TiCoNiAl (Pmmm) by PBEsol → unit-cell volume 48.64 Å³, number of formula units Z 1, volume per atom 12.16 Å³
Zr<sub>2</sub>InN MAX phase by PET-OMat-S (machine-learned potential) → unit-cell volume 141.5 Å³, number of atoms in the cell 8
CaPtAuIn (R3m) by PBEsol → unit-cell volume (hexagonal axes) 255.4 Å³, number of formula units Z 3, volume per atom 21.29 Å³
MgSnO3 (R32) by PBEsol → unit-cell volume (hexagonal axes) 339.4 Å³, number of atoms in the cell 30, volume per atom 11.31 Å³
Sc<sub>6</sub>PTe<sub>5</sub> (C2/m) by r2SCAN → unit-cell volume 589.7 Å³, number of atoms in the cell 24
AgCd<sub>2</sub>InSe<sub>4</sub> (I-42m) by PET-MAD-S 1.6 (machine-learned potential) → unit-cell volume (16 atoms) 454.4 Å³
Li<sub>2</sub>NiP<sub>4</sub>O<sub>12</sub> (Cc) by r2SCAN+U → unit-cell volume 972.0 Å³, number of formula units Z 4
Hf8V3CrIr4 (Pm-3m) by PET-OMat-S (machine-learned potential) → unit-cell volume (16 atoms) 275.6 Å³